Calculated properties

Calculations on calcium bismuth oxide (Ca₅Bi₃O) [Cmcm, orthorhombic] with hybrid DFT (HSE06) yield a unit cell volume (Z = 4) of 1014 Å³.

Calculations on MoNb₂CN₂ [P3m1, trigonal] with DFT (r2SCAN) yield a volume of the conventional unit cell (Z = 1) of 64.53 Å³.

Calculations on bismuth tantalum oxide (Bi₂TaO₅) [P2₁/c, monoclinic] with r²SCAN+rVV10 yield a unit cell volume (32 atoms) of 482.6 Å³.

Calculations on HfNb5C3N3 [P3m1] with MACE-MPA-0 (machine-learned potential) yield a unit cell volume of 135.5 Å³, a number of atoms in the cell of 12 and a volume per atom of 11.29 Å³.

Calculations on In₂Ga₂AsP₃ [Pm, monoclinic] with PBE+D3 yield a unit cell volume (8 atoms) of 191.5 Å³.

Calculations on KLaTi2O6 [Amm2] with DFT (PBE) yield a conventional cell volume of 246.1 Å³, a number of formula units Z of 2 and a volume per atom of 12.31 Å³.

Calculations on BaFeSO [P2₁/m, monoclinic] with PET-OMat-S (machine-learned potential) yield a unit cell volume (8 atoms) of 167.9 Å³.

Calculations on yttrium zirconium nitride (Y₂ZrN) [Immm, orthorhombic] with DFT (r2SCAN) yield a volume of the unit cell of 178.8 Å³, a number of formula units Z of 2 and a volume per atom of 22.35 Å³.

With DFT (PBEsol), we obtain for Y3ZrN4 [Cmmm] a volume of the conventional unit cell (Z = 2) of 216.2 Å³ and a volume per atom of 13.51 Å³.

Calculations on Ta₂VFe₃ intermetallic [P6₃/mmc, hexagonal] with PET-OMat-S (machine-learned potential) yield a unit cell volume of 160.0 Å³ and a number of formula units Z of 2.

With DFT (LDA), we obtain for YAu₂Sn intermetallic [Fm-3m, cubic] a unit cell volume of 323.6 Å³ and a number of formula units Z of 4.

With DFT (PBE), we obtain for GaSn [P63/mmc] a unit cell volume of 100.1 Å³, a number of atoms in the cell of 4 and a volume per atom of 25.04 Å³.